Computed values

MACE-MPA-0 (machine-learned potential) predicts that KLaSn2O6 [P4/mmm] has a volume of the conventional unit cell (10 atoms) of 138.2 Å³ and a volume per atom of 13.82 Å³.
r2SCAN gives ZrCs₂Te₃ [P2₁/c, No. 14] a volume of the conventional unit cell (24 atoms) of 1029 Å³.
Stillinger-Weber (force field) predicts that Cd₂SSe [Pm, No. 6] has a volume of the conventional unit cell of 419.6 Å³ and a number of atoms in the cell of 16.
r2SCAN+rVV10 gives AcNiCeKO₆ [F4̄3m, No. 216] a volume of the conventional unit cell of 526.8 Å³, a number of formula units Z of 4 and a volume per atom of 13.17 Å³.
PBEsol gives SrS₄ [C2/c, No. 15] a volume of the conventional unit cell (Z = 4) of 429.0 Å³.
r2SCAN predicts that AlNiVSc [F4̄3m, No. 216] has a volume of the conventional unit cell of 240.6 Å³, a number of atoms in the cell of 16 and a volume per atom of 15.04 Å³.
r2SCAN+D3(BJ)-ATM gives V₂Mg₂I₃Br₅ [Cm, No. 8] (remark: not the ground state) a volume of the conventional unit cell of 704.7 Å³ and a number of formula units Z of 2.
r2SCAN gives PbSi₂₉N₄₀ [Pm, No. 6] a volume of the conventional unit cell (70 atoms) of 742.7 Å³.